Computed values

[DFT-PBE] LaY2LuO6 (Cm): formation energy = -3.51 eV per atom
[r²SCAN+U] AcCrO3 (Pm-3m): mean atomic volume = 12.2 A^3/atom
[DFT-r2SCAN] TaLuON2 (Pnma): calculated direct band gap = 1.58 eV
[DFT-r2SCAN] PdTa6Sb (Pm-3): mass density = 15.28 g cm⁻³, crystal binding energy relative to isolated atoms = 6.89 eV per atom, Fermi-level density of states = 1.49 per eV per atom
[r²SCAN+rVV10] ordered Ba0.5Ca0.5Cl2 (P2_12_12_1): mass density = 3.12 g cm⁻³, crystal binding energy relative to isolated atoms = 4.49 eV per atom
[r²SCAN with independent particles and HSE06's gap] Sn2Ta2O7 (Cc): ion-clamped dielectric constant within the independent-particle approximation (IPA) = 5.70, variation of the optical absorption onset with polarisation = 0.03 eV, photovoltaic efficiency limit for an absorber thickness of 500 nm = 10.3 %, abs. coeff. (589 nm) = 0.00 per μm
[DFT-r2SCAN] BePtSi (F-43m): mass density = 8.99 g cm⁻³, crystal binding energy relative to isolated atoms = 5.23 eV per atom, Fermi-level density of states = 0.37 per eV per atom
[rev-vdW-DF2] ordered MoS0.25Te1.75 (P3m1), ε_biax = -2.4% in the (0001) plane: length of lattice vector a = 3.404 Å, lattice parameter c = 28.04 Å, mass density = 7.728 g cm⁻³, mean nearest-neighbour (NN) spacing = 2.668 Å, smallest first-neighbour distance of tellurium = 2.709 Å, longest Te bond length in the first coordination shell = 2.727 Å
[DFT-r2SCAN] Ga4Al6Sn (Immm): mean atomic volume = 17.8 A^3/atom
[DFT-PBEsol] ordered Si0.5Ge0.5 (P-6m2), ε_biax = +3.6% in the (0001) plane: compression modulus = 61 GPa
[vdW-DF-C09] ringwoodite (Mg2SiO4): electron band mass = 0.37 m₀
[DFT-r2SCAN] NpSe2 (P4/nmm): mean atomic volume = 24.2 A^3/atom
[DFT (LDA)] GaIn2PAs2 (P3m1), neutral point defect In_As (next to 4 In), pure-element reservoirs, 24-atom supercell (remark: doubtful: it includes the strain energy of another functional's geometry): E_f = 1.52 eV
[DFT (LDA)] rock-salt ZnO (Fm-3m), at 12 GPa: electron band mass = 0.23 m₀ [expt.: ZnO (wurtzite, P63mc) at ambient pressure: electron mass = 0.27 m_e]
[r²SCAN+rVV10] ordered GaSb0.5P0.5 (I-42d): net magnetization = 0.00 μB per atom
[DFT-r2SCAN] Na3Sc(BO3)2 (P-3) (remark: without LO-TO splitting): highest phonon wavenumber at q = 0 (without LO–TO splitting) = 1233 cm^-1
[DFT (LDA)] FeCoTe2 (P-4m2), sheet, 3 layers (remark: doubtful): energy of cleavage = 0.51 J/m^2
[DFT-PBEsol] KVF3 (Pm-3m), on the lattice of KMgF3: min. optical phonon freq. at Γ (imag. as negative) = 114.4 cm^-1
[DFT-r2SCAN] C14 Al2Hf: formation energy = -0.51 eV per atom
[DFT-r2SCAN] Mg5SrAs4 (P-3m1): formation energy = -0.96 eV per atom
[DFT-r2SCAN] C15 V2Ta (Fd-3m), at 2 GPa: density of states within about 0.2 eV of the Fermi energy = 1.289 states/eV per atom
[DFT-HSE06] SbB3O6 (C2): calculated direct band gap = 5.83 eV
[PET-OMat-S (machine-learned potential)] PtHfSi (F-43m), +2.4% biaxial strain in (001), no Poisson relaxation: strain-induced change in total energy = 23.05 meV per atom, mean biaxial stress (tension positive) = 7.531 GPa
[DFT-PBE] OsW2B (Pnma): net magnetization = 0.00 μB per atom